r²SCAN gives CaAu3Ge in P4/nmm a shear elastic modulus of 20.9 GPa, a Young's modulus (Y) of 57.9 GPa, a ν of 0.39, a mass density of 11.1 g/cm^3, a bulk modulus of 80.7 GPa and an elastic anisotropy (universal index) of 0.94.

r2SCAN+rVV10 gives CuZnP in #216 (no spin) a shear elastic modulus of 42.6 GPa and a Young's modulus (Y) of 113 GPa.

r2SCAN+rVV10 gives BaSrPdAl in #160 a shear elastic modulus of 5.7 GPa, a Young's modulus (Y) of 15.5 GPa, a ν of 0.37, a mass density of 4.14 g/cm^3, a bulk modulus of 18.9 GPa and an elastic anisotropy (universal index) of 1.7.

r²SCAN gives tin tungstate in #198 a shear elastic modulus of 17 GPa and a Young's modulus (Y) of 40 GPa.

r²SCAN predicts that V<sub>2</sub>Cu<sub>3</sub>Sb<sub>4</sub> in #194 has a shear elastic modulus of 53.8 GPa, a Young's modulus (Y) of 136 GPa, a ν of 0.27, a mass density of 7.73 g/cm^3, a bulk modulus of 97.5 GPa and an elastic anisotropy (universal index) of 0.13.

r²SCAN gives ZrNi4Pd in F-43m a shear elastic modulus of 96.6 GPa, a Young's modulus (Y) of 250 GPa, a ν of 0.29, a mass density of 9.40 g/cm^3, a bulk modulus of 201 GPa and an elastic anisotropy (universal index) of 0.02.

r²SCAN gives Ca<sub>2</sub>IrPd<sub>3</sub>Ge<sub>4</sub> in #115 a shear elastic modulus of 40.2 GPa, a Young's modulus (Y) of 108 GPa, a ν of 0.34, a mass density of 7.97 g/cm^3, a bulk modulus of 109 GPa and an elastic anisotropy (universal index) of 0.18.

r²SCAN gives Ni3Ti-type ZrPt<sub>3</sub> a shear elastic modulus of 108 GPa, a Young's modulus (Y) of 283 GPa, a ν of 0.30, a mass density of 17.2 g/cm^3, a bulk modulus of 241 GPa and an elastic anisotropy (universal index) of 0.07.

r2SCAN+rVV10 gives BaNpO<sub>4</sub> in #57 a shear elastic modulus of 41 GPa and a Young's modulus (Y) of 108 GPa.

r2SCAN+rVV10 gives MgCdTe<sub>2</sub> in #38 a shear elastic modulus of 10.0 GPa, a Young's modulus (Y) of 26.2 GPa, a ν of 0.31, a mass density of 4.79 g/cm^3, a bulk modulus of 22.6 GPa and an elastic anisotropy (universal index) of 0.90.

r²SCAN predicts that TiVGaN in #164 has a shear elastic modulus of 122 GPa, a Young's modulus (Y) of 299 GPa, a ν of 0.23, a mass density of 6.21 g/cm^3, a bulk modulus of 182 GPa and an elastic anisotropy (universal index) of 0.17.

r²SCAN gives YRh2Al10 in Cmcm a shear elastic modulus of 75.7 GPa, a Young's modulus (Y) of 188 GPa, a ν of 0.24, a mass density of 4.50 g/cm^3, a bulk modulus of 121 GPa and an elastic anisotropy (universal index) of 0.03.

r²SCAN predicts that Ni<sub>4</sub>Pd<sub>3</sub>Pt<sub>2</sub> in #12 has a shear elastic modulus of 77.1 GPa, a Young's modulus (Y) of 204 GPa, a ν of 0.32, a mass density of 13.1 g/cm^3, a bulk modulus of 194 GPa and an elastic anisotropy (universal index) of 0.76.

r²SCAN predicts that LiIrB in #70 has a shear elastic modulus of 75 GPa and a Young's modulus (Y) of 196 GPa.

r²SCAN gives GdFe3B2 in P6/mmm a shear elastic modulus of 81 GPa and a Young's modulus (Y) of 208 GPa.

r2SCAN+U gives Cu<sub>2</sub>MoO<sub>5</sub> in #12 a shear elastic modulus of 21 GPa and a Young's modulus (Y) of 57 GPa.